Simulation summary

We ran harmonic phonons in HSE06 (as a correction to r²SCAN's) on TiGeO4 (Cmmm) and found that its HSE06 mean phonon frequency ⟨ω⟩ is 423 cm^-1, its HSE06 zero-point energy is 78.7 meV per atom, its HSE06-calculated lowest vibrational frequency among modes that double the unit cell (negative for an unstable mode) is 104 cm^-1, its highest phonon wavenumber from the HSE06 hybrid functional is 854 cm^-1, its HSE06 rms displacement of Ti along one axis at 0 K is 0.0393 Å and its average force constant of titanium (HSE06) is 348 N/m.